Calculated properties

Task: estimate the Eliashberg theory (on r2SCAN's linear response, with PBEsol's spin-orbit correction) result for tetragonal HfMoP (space group P4/nmm, no. 129).
Answer: Sommerfeld coefficient γ in r2SCAN, with any correction for spin-orbit coupling 3.21 mJ/(mol K²), superconducting temperature by anisotropic Eliashberg theory in r2SCAN, with any correction for spin-orbit coupling 0.1 K, electron-phonon coupling λ 0.36, superconducting temperature by isotropic Eliashberg theory 0.1 K, London penetration depth without defects in r2SCAN, with any correction for spin-orbit coupling 55 nm and coherence length without defects in r2SCAN, with any correction for spin-orbit coupling 4558 nm

Q: What does Eliashberg theory (on r2SCAN's linear response, with PBEsol's spin-orbit correction) give for Ti2WGa (space group P4/mmm)?
A: The Sommerfeld coefficient γ in r2SCAN, with any correction for spin-orbit coupling is 7.44 mJ/(mol K²), the superconducting temperature by anisotropic Eliashberg theory in r2SCAN, with any correction for spin-orbit coupling is 0.4 K, the electron-phonon coupling λ is 0.39, the superconducting temperature by isotropic Eliashberg theory is 0.3 K, the London penetration depth without defects in r2SCAN, with any correction for spin-orbit coupling is 56 nm and the coherence length without defects is 1598 nm.

Q: What does Eliashberg theory (on r2SCAN's linear response, with PBEsol's spin-orbit correction) give for Hf2Pd3Cu (space group P4mm)?
A: The Sommerfeld coefficient γ in r2SCAN, with any correction for spin-orbit coupling is 4.84 mJ/(mol K²), the superconducting temperature by anisotropic Eliashberg theory in r2SCAN, with any correction for spin-orbit coupling is 0.0 K, the electron-phonon coupling λ is 0.154, the superconducting temperature by isotropic Eliashberg theory in r2SCAN, with any correction for spin-orbit coupling is 0.0 K, the product of λ and the phonons' mean square energy in r2SCAN, with any correction for spin-orbit coupling is 31 meV² and the logarithmic mean energy of the phonons that couple is 11.9 meV.

Task: estimate the Eliashberg theory (on r2SCAN's linear response, with PBEsol's spin-orbit correction) result for hexagonal Al3Ge2PtY3 (space group P-62m, no. 189).
Answer: Sommerfeld coefficient γ in r2SCAN, with any correction for spin-orbit coupling 15.45 mJ/(mol K²), superconducting temperature by anisotropic Eliashberg theory in r2SCAN, with any correction for spin-orbit coupling 5.3 K, electron-phonon coupling λ 0.69, superconducting temperature by isotropic Eliashberg theory 4.2 K, spread of the superconducting gap over the Fermi surface in r2SCAN, with any correction for spin-orbit coupling 81 % and London penetration depth without defects in r2SCAN, with any correction for spin-orbit coupling 82 nm

As measured, Nb2SnTa (Pm-3n) has a superconducting temperature of 16.4 K.
Q: What does Eliashberg theory (on r2SCAN's linear response, with PBEsol's spin-orbit correction) give for tetragonal Nb2SnTa (space group P4/mmm, no. 123)?
A: The Sommerfeld coefficient γ in r2SCAN, with any correction for spin-orbit coupling is 9.47 mJ/(mol K²), the superconducting temperature by anisotropic Eliashberg theory in r2SCAN, with any correction for spin-orbit coupling is 0.4 K, the electron-phonon coupling λ is 0.39, the superconducting temperature by isotropic Eliashberg theory is 0.3 K, the London penetration depth without defects in r2SCAN, with any correction for spin-orbit coupling is 64 nm and the coherence length without defects in r2SCAN, with any correction for spin-orbit coupling is 1339 nm.

Q: What does r2SCAN with the coupling to phonons give for orthorhombic LaNiSi2 (space group Cmcm, no. 63)?
A: The Sommerfeld coefficient γ in r2SCAN, with any correction for spin-orbit coupling is 5.77 mJ/(mol K²).

Task: estimate the r2SCAN with the coupling to phonons result for rhombohedral C5Zr8 (space group R-3m, no. 166).
Answer: Sommerfeld coefficient γ in r2SCAN, with any correction for spin-orbit coupling 10.73 mJ/(mol K²)